{"compound": "cubic IrSi (iridium monosilicide)", "space_group": "P213, cubic", "method": "vdW-DF-C09", "unit cell volume (8 atoms) [Å³]": 107.2}
{"compound": "tetragonal LiAlS2 (lithium aluminum disulfide)", "space_group": "P-4m2, tetragonal", "method": "PET-OMAD-S (machine-learned potential)", "unit-cell volume [Å³]": 77.19, "number of formula units Z": 1}